Crystal & Space group & Functional & Bulk modulus B [GPa] \\
\hline
In$_5$N$_2$P$_2$Sb & I-4m2, tetragonal & PET-OMAD-S (machine-learned potential) & 76 \\